DFT results

compound, space group, functional, result
CaZnPN, P4/nmm, HSE06, volume of the unit cell 126.8 Å³; number of atoms in the cell 8; volume per atom 15.85 Å³
MgHg4Te5, I-4m2, HSE06, unit cell volume 700.0 Å³; number of formula units Z 2; volume per atom 35.00 Å³
Ca2CuGe3, Fmmm, r²SCAN, unit cell volume (Z = 8) 1030 Å³
Ni3Al3Ga, R-3m, MACE-MPA-0 (machine-learned potential), "cell volume V (hexagonal axes, 21 atoms) 283.6 Å³"
GaTaO4, I41/amd, r²SCAN, cell volume 264.7 Å³; number of formula units Z 4
PtMgIn, F-43m, PET-OMat-S (machine-learned potential), unit cell volume 260.0 Å³; number of formula units Z 4
Na2PtBr6, P-31m, r2SCAN+rVV10, cell volume V 245.8 Å³; number of atoms in the cell 9
Zr2S4Br3Cl, P1, r2SCAN+D3(BJ), unit cell volume (10 atoms) 257.7 Å³; volume per atom 25.77 Å³